Computed values

## AcLaTl2Se4 (P2/m)
HSE06 hybrid DFT results
volume of the unit cell (8 atoms): 268.6 Å³
volume per atom: 33.57 Å³